K₂Li₃I₅ [C2/m, no. 12], under +3.6% shear between [001] and [010] / DFT-PBEsol / lowest Γ-point phonon frequency excluding acoustic modes (imaginary reported as negative) 34.51 1/cm
La₃Pt₄Sn₄ [Immm, no. 71] / DFT-r2SCAN / small-sphere absorption in water over the 400–700 nm range 18 μm²/μm³ / small-sphere absorption in water over the 700–1350 nm range 8.7 μm²/μm³